First-principles data

With VASP (mBJ), we obtain for 1.4 um Ga3InP4 (dopant conc. 3E+16 cm-3) (remark: an upper limit) a log10 of the tunneling current at the breakdown voltage of -20 A/cm².